| Compound | Space group | Functional | Result |
|---|---|---|---|
| tetragonal Y2GeWO8 | I-4 | r²SCAN | largest linear electro-optic coefficient 3.88 pm/V; largest product of the cubed refractive index and the Pockels coefficient 33.2 pm/V; highest n³r normalized by the relative permittivity in the field direction 2.09 pm/V |
| tetragonal Al2SbP | P-4m2 | r2SCAN and r2SCAN+rVV10 | largest linear electro-optic coefficient 1.08 pm/V; largest product of the cubed refractive index and the Pockels coefficient 28.6 pm/V; highest n³r normalized by the relative permittivity in the field direction 2.65 pm/V |
| hexagonal Nd3CuGeS7 | P63 | r²SCAN | largest linear electro-optic coefficient 0.94 pm/V; largest product of the cubed refractive index and the Pockels coefficient 16.7 pm/V; highest n³r normalized by the relative permittivity in the field direction 1.00 pm/V |
| MgGa2SiAs4 | I-42m | r²SCAN | largest linear electro-optic coefficient 3.24 pm/V; largest product of the cubed refractive index and the Pockels coefficient 107 pm/V; highest n³r normalized by the relative permittivity in the field direction 8.60 pm/V |
| orthorhombic InAsSe3 | Cmc21 | r2SCAN and r2SCAN+rVV10 | largest linear electro-optic coefficient 17.4 pm/V; largest product of the cubed refractive index and the Pockels coefficient 852 pm/V; highest n³r normalized by the relative permittivity in the field direction 18.1 pm/V |
| rhombohedral Ga4B6O15 | R3 | r²SCAN | largest linear electro-optic coefficient 0.99 pm/V; largest product of the cubed refractive index and the Pockels coefficient 4.49 pm/V; highest n³r normalized by the relative permittivity in the field direction 0.74 pm/V |
| Cd2SnGeP4 | I-4 | r²SCAN | largest linear electro-optic coefficient 4.69 pm/V; largest product of the cubed refractive index and the Pockels coefficient 167 pm/V; highest n³r normalized by the relative permittivity in the field direction 12.3 pm/V |
| hexagonal BaZnOTe | P63mc | r2SCAN and r2SCAN+rVV10 | largest linear electro-optic coefficient 2.75 pm/V; largest product of the cubed refractive index and the Pockels coefficient 27.0 pm/V; highest n³r normalized by the relative permittivity in the field direction 3.23 pm/V |
| rhombohedral Mg2AlVO6 | R3 | r²SCAN | largest linear electro-optic coefficient 14.7 pm/V; largest product of the cubed refractive index and the Pockels coefficient 159 pm/V; highest n³r normalized by the relative permittivity in the field direction 7.17 pm/V |
| wurtzite beryllium selenide | - | r²SCAN | largest linear electro-optic coefficient 0.45 pm/V; highest n³r normalized by the relative permittivity in the field direction 0.78 pm/V |
| orthorhombic Ba2MgBi2 | Cmc21 | r2SCAN and r2SCAN+rVV10 | largest linear electro-optic coefficient 1.61 pm/V; largest product of the cubed refractive index and the Pockels coefficient 49.1 pm/V; highest n³r normalized by the relative permittivity in the field direction 3.06 pm/V |
| monoclinic Cu3P11 | Cm | r²SCAN | largest linear electro-optic coefficient 1.80 pm/V; largest product of the cubed refractive index and the Pockels coefficient 79.0 pm/V; highest n³r normalized by the relative permittivity in the field direction 6.20 pm/V |
| CaBi2SnO6 | R3 | r²SCAN | largest linear electro-optic coefficient 21.4 pm/V; largest product of the cubed refractive index and the Pockels coefficient 242 pm/V; highest n³r normalized by the relative permittivity in the field direction 7.82 pm/V |
| rhombohedral KBBF | R32 | r²SCAN | largest linear electro-optic coefficient 0.53 pm/V; largest product of the cubed refractive index and the Pockels coefficient 1.76 pm/V; highest n³r normalized by the relative permittivity in the field direction 0.34 pm/V |
| triclinic BaAu2SiSeS3 | P1 | r2SCAN and r2SCAN+rVV10 | largest linear electro-optic coefficient 6.25 pm/V; largest product of the cubed refractive index and the Pockels coefficient 90.5 pm/V; highest n³r normalized by the relative permittivity in the field direction 7.11 pm/V |
| tetragonal MgCdSe2 | I-42d | r2SCAN and r2SCAN+rVV10 | largest linear electro-optic coefficient 2.70 pm/V; largest product of the cubed refractive index and the Pockels coefficient 31.6 pm/V; highest n³r normalized by the relative permittivity in the field direction 3.94 pm/V |